Computed values

Within r²SCAN+rVV10 with HSE06 band edges, V_Te in InGa2Te3 (indium gallium telluride) (C2/m, #12) (Wyckoff position 4i (0.47, 0, 0.68)) is found to have an E(0/-) - E_VBM of 1.06 eV, an E_CBM - E(0/-) of 0.55 eV, an E(-/2-) - E_VBM of 1.23 eV and an E_CBM - E(-/2-) of 0.39 eV.
Within DFT (r2SCAN), the (10-10) surface of Dy-Pd-In compound DyPdIn (P-62m, #189) (In-terminated, with Pd beneath and, on the other side, DyPdIn-terminated, with In beneath) is found to have a mean surface energy γ of 1.33 J/m² and an average isotropic surface stress (positive = tensile) of 1.1 N/m.